Calculated properties

revPBE+D3 gives tetragonal CsO$_{2}$ a spin moment of O of 0.32 μB.